formula & symmetry & method & result \\
\hline
Co4Cu & No. 166 & MACE-MPA-0 (machine-learned potential) & cell volume V (hexagonal axes, Z = 3) 166.5 Å³; volume per atom 11.10 Å³ \\
CdHg2S2Te2Zn & No. 156 & Stillinger-Weber (force field) & cell volume V 445.1 Å³; number of atoms in the cell 16 \\
PtS6Sn2 & No. 148 & r2SCAN+D3(BJ) & cell volume V (hexagonal axes) 585.7 Å³; number of formula units Z 3 \\
CdZn2Se3 & Cc & r²SCAN & cell volume V (24 atoms) 589.7 Å³ \\
Cu2F6Sr & No. 12 & SevenNet-0 (machine-learned potential) & cell volume V (Z = 2) 274.3 Å³ \\
CsCuAlF6 & C2 & PBEsol & cell volume V (18 atoms) 301.4 Å³ \\
Cd3MgSeTe3 & No. 160 & HSE06 & cell volume V (hexagonal axes, 24 atoms) 795.4 Å³ \\
Ge2NiTa2Zr4 & No. 38 & PBEsol & cell volume V 324.0 Å³; number of formula units Z 2; volume per atom 18.00 Å³ \\
As2BaCu4 & No. 65 & r²SCAN & cell volume V 258.4 Å³; number of atoms in the cell 14 \\
AgAl4LaMg & No. 123 & HSE12s & cell volume V (Z = 1) 149.8 Å³; volume per atom 21.40 Å³ \\
ScSn2O3F & Cm & r²SCAN & cell volume V (14 atoms) 240.7 Å³ \\
F2OTa & No. 12 & HSE06+D3 & cell volume V 207.5 Å³; number of atoms in the cell 16 \\
Ti6RuTe2 & P-62m & SCAN & cell volume V 158.6 Å³; number of formula units Z 1 \\
FePt2 & No. 141 & r²SCAN & cell volume V 346.6 Å³; number of formula units Z 8 \\
Cu2NiTa4 & No. 65 & r²SCAN & cell volume V (Z = 2) 209.2 Å³ \\
iridium diboride (IrB2) & No. 59 & MS-PBEl & cell volume V (6 atoms) 56.87 Å³ \\
Na2Rh12Sb7 & No. 174 & r²SCAN & cell volume V (21 atoms) 376.1 Å³; volume per atom 17.91 Å³ \\
V3Rh2B4 & Immm & r²SCAN & cell volume V (18 atoms) 175.5 Å³; volume per atom 9.750 Å³ \\
Co8GaIn5Ru2 & No. 139 & PET-OMat-S (machine-learned potential) & cell volume V (32 atoms) 458.1 Å³ \\
Mg3HgZn4Te8 & P3m1 & r²SCAN & cell volume V 502.0 Å³; number of atoms in the cell 16; volume per atom 31.37 Å³ \\
Ag2Cr3S8Ta & No. 53 & r²SCAN & cell volume V 540.1 Å³; number of formula units Z 2 \\
Ca2OSnSr & No. 123 & r²SCAN & cell volume V 120.2 Å³; number of formula units Z 1 \\
BeF4In2 & No. 11 & r²SCAN & cell volume V (Z = 2) 249.6 Å³; volume per atom 17.83 Å³ \\
GaRuSc & No. 74 & SevenNet-l3i5 (machine-learned potential) & cell volume V 202.0 Å³; number of formula units Z 4 \\
NiSeTa3 & No. 129 & r2SCAN+rVV10 & cell volume V (10 atoms) 172.1 Å³; volume per atom 17.21 Å³ \\
AlAsGa3N3 & No. 160 & MACE-MPA-0 (machine-learned potential) & cell volume V (hexagonal axes) 329.9 Å³; number of formula units Z 3 \\
LiTCB (LiBC4N4) & No. 215 & r2SCAN+D3(BJ)-ATM & cell volume V 163.3 Å³; number of atoms in the cell 10 \\
H5Lu2 & No. 166 & r2SCAN+rVV10 & cell volume V (hexagonal axes, 21 atoms) 183.3 Å³ \\
Ba2CsO8S2Ta3 & No. 123 & PBE & cell volume V (16 atoms) 285.8 Å³ \\
HfSi4Ti & No. 22 & MACE-MPA-0 (machine-learned potential) & cell volume V 363.7 Å³; number of formula units Z 4 \\
Be3Te4Zn & No. 215 & HSE06 & cell volume V (8 atoms) 191.6 Å³; volume per atom 23.95 Å³ \\
Sn2Hf3GeSi2O16 & Pmm2 & PBEsol & cell volume V 259.4 Å³; number of atoms in the cell 24; volume per atom 10.81 Å³ \\